When Na2ZnSiO4 (sodium zinc orthosilicate) (Pc) (temperature: 600, bands: hse06, carriers: electrons, doping: 19) is calculated with derived from AMSET without the carriers' screening of phonons (r²SCAN's bands fitted to HSE06's, with spin-orbit coupling), and from the phonons' Boltzmann equation (r²SCAN), the maximum n-type thermoelectric figure of merit at 600 K (κL scaled from 300 K) is 0.0334.
When Mg2AgLuS4 (Cmmm) is calculated with DFT-HSE06, the calculated Eg is 2.5 eV.
When Nb5Rh4Ir (P4/mmm) is calculated with DFT-r2SCAN, the distance between the nearest niobium and rhodium atoms is 2.78 Å and the distance between the nearest niobium and iridium atoms is 2.79 Å.
We ran TASK on LuCoGeO5 (Pbam) and found that its calculated energy difference ΔEg between the smallest direct and fundamental band gaps in TASK is 0.00 eV.
We ran DFT-r2SCAN on AgRhZr4 (P4/mmm) and found that its DOS at EF is 0.60 per eV per atom.
We ran HSE06 + spin-orbit coupling on AlAs/In0.3125Ga0.6875As0.3125P0.6875 on GaAs(001) and found that its conduction band lineup (In0.3125Ga0.6875As0.3125P0.6875 measured from AlAs) is 0.006 eV, its valence band lineup (AlAs measured from In0.3125Ga0.6875As0.3125P0.6875) is -0.289 eV, its calculated bandgap of AlAs is 1.971 eV and its calculated bandgap of In0.3125Ga0.6875As0.3125P0.6875 is 1.688 eV.
We ran DFT-PBEsol on K3EuBi2S6 (C2/m) and found that its lowest zone-center optical phonon frequency (negative if imaginary) is 54.89 1/cm.
When Cu2Ir3Y (P6/mmm) is calculated with DFT-r2SCAN, the number of 4d electrons per yttrium atom in filled states is 2.0, the occupied Y 4d band centre relative to EF is -3.06 eV, the number of 5d electrons per iridium atom in filled states is 8.1, the occupied Ir 5d band centre relative to EF is -3.11 eV, the number of 3d electrons per copper atom in filled states is 9.6 and the occupied Cu 3d band centre relative to EF is -3.47 eV.
We ran DFT-r2SCAN on the (011) surface plane of InRu2Y2 (Immm) (terminated by YRu over YRu) and found that its work function Φ is 3.4 eV.
We ran DFT-r2SCAN on Ag3Pt2Ba3 (Cmcm) and found that its dNN(Ag–Ag) is 2.72 Å, its distance between the nearest platinum and silver atoms is 2.73 Å, its distance between the nearest barium and silver atoms is 3.34 Å and its distance between the nearest barium and platinum atoms is 3.34 Å.
We ran r²SCAN+rVV10 on CsAsPo2 (R-3m) and found that its mh* (ab plane) is 0.53 m0 and its hole effective mass along [001] is 3.2 m0.
We ran DFT-r2SCAN on the (10-11) surface of CaSc2S3 (P-3m1) (ending in S over Sc) and found that its work function Φ is 3.8 eV.
We ran DFT-HSE06 on CaMo2O11Se2 (P-1) and found that its calculated monolayer band gap is 4.17 eV.
Experiment gives K2Ag2SnS4 (orthorhombic) a density of 3.954 g/cm³ (calculated from X-ray cell). We ran r²SCAN+rVV10 on K2Ag2SnS4 (P2/c) and found that its E_hull is 0.0 meV per atom, its cohesive energy (E_coh) is 3.45 eV/atom, its volumetric mass density is 4.04 g/cc and its E_form (SOC) is -0.782 eV/atom.
We ran r²SCAN+rVV10 on Pt3Cs2S4 (Fmmm) (evaluated at temperature T = 600 K) and found that its median mean free path of heat-carrying phonons is 7.3 nm, its median group speed of heat-conducting phonon modes is 1.5 km/s and its median lifetime of the phonons responsible for heat conduction is 4.8 ps.
When ScPd3 (100) (Pm-3m) on Ti2AlN (0001) (P63/mmc) is calculated with r²SCAN+rVV10, the work of separation W_sep is 4.74 J m-2, the minimum distance across the interface d_min is 2.38 Å and the work function of ScPd3 minus that of Ti2AlN is -0.100 eV.